According to r2SCAN, BaMg4In8 (space group I4/mmm) has a superconducting gap Δ of 0.20 meV, a superconducting gap spread of 32 %, a London magnetic penetration depth of 42 nm, a coherence length ξ of 630 nm, a Sommerfeld constant γ including the electron-phonon factor (1 + λ) of 19 mJ/(K² mol of formula units) and a total density of states at E<sub>F</sub> (spin up + spin down) of 0.38 per eV per atom. According to PBEsol+SOC, Y2Pt2In (space group P4/mbm) has a superconducting gap Δ of 0.28 meV, a superconducting gap spread of 41 %, a London magnetic penetration depth of 66 nm, a coherence length ξ of 190 nm, a Sommerfeld constant γ including the electron-phonon factor (1 + λ) of 14 mJ/(K² mol of formula units) and a total density of states at E<sub>F</sub> (spin up + spin down) of 0.74 per eV per atom.